TaNb2W2Mo4 in C2/m was studied in r2SCAN, where its average Ta Bader charge equals 0.35 e, its average Nb Bader charge equals 0.43 e, its average W Bader charge equals -0.32 e and its average Mo Bader charge equals -0.14 e.
V12PtAl3 in Pmmm was studied in r2SCAN, where its average V Bader charge equals 0.29 e, its average Pt Bader charge equals -2.31 e and its average Al Bader charge equals -0.39 e.
Within r2SCAN, Ta6W5Mn in Immm is found to have an average Ta Bader charge of 0.68 e, an average W Bader charge of -0.77 e and an average Mn Bader charge of -0.20 e.
C15H14ClN5O4 in C2/c was studied in r2SCAN+rVV10, where its average C Bader charge equals 0.34 e, its average H Bader charge equals 0.18 e, its average O Bader charge equals -1.06 e, its average N Bader charge equals -1.34 e and its average Cl Bader charge equals 3.30 e.
MgAl2B28 in P1 was studied in r2SCAN, where its average Mg Bader charge equals 1.73 e, its average Al Bader charge equals 2.42 e and its average B Bader charge equals -0.23 e.
Within r2SCAN, Y7PdS5 in Cmcm is found to have an average Y Bader charge of 1.60 e, an average Pd Bader charge of -2.68 e and an average S Bader charge of -1.71 e.
YPS in Pnma was studied in r2SCAN, where its average Y Bader charge equals 1.95 e, its average P Bader charge equals -0.60 e and its average S Bader charge equals -1.36 e.
Within r2SCAN, YbBeF4 in P21/c is found to have an average Yb Bader charge of 1.73 e, an average Be Bader charge of 1.78 e and an average F Bader charge of -0.88 e.
SrRh6Sb3As in P-6m2 was studied in r2SCAN, where its average Sr Bader charge equals 1.35 e, its average Rh Bader charge equals -0.36 e, its average Sb Bader charge equals 0.24 e and its average As Bader charge equals 0.09 e.
RbNa2GaO3 in Cmcm was studied in r2SCAN, where its average Rb Bader charge equals 0.80 e, its average Na Bader charge equals 0.86 e, its average Ga Bader charge equals 1.82 e and its average O Bader charge equals -1.45 e.
Within r2SCAN, La2PtCu4Ga3 in P-4m2 is found to have an average La Bader charge of 1.57 e, an average Pt Bader charge of -1.06 e, an average Cu Bader charge of -0.38 e and an average Ga Bader charge of -0.19 e.
Within r2SCAN, RhTi3Te6 in R-3 is found to have an average Rh Bader charge of -0.16 e, an average Ti Bader charge of 1.43 e and an average Te Bader charge of -0.69 e.
Within r2SCAN+rVV10, La5Y3As8 in R-3m is found to have an average La Bader charge of 1.66 e, an average Y Bader charge of 1.84 e and an average As Bader charge of -1.73 e.
Within r2SCAN, Sc5ZrCu4 in P4/mmm is found to have an average Sc Bader charge of 1.40 e, an average Zr Bader charge of -0.86 e and an average Cu Bader charge of -1.54 e.
Within r2SCAN+rVV10, Rb3InPu3S8 in R-3m is found to have an average Rb Bader charge of 0.82 e, an average In Bader charge of 1.44 e, an average Pu Bader charge of 1.90 e and an average S Bader charge of -1.20 e.
Within r2SCAN, Cr8Mn in I4/mmm is found to have an average Cr Bader charge of 0.02 e and an average Mn Bader charge of -0.13 e.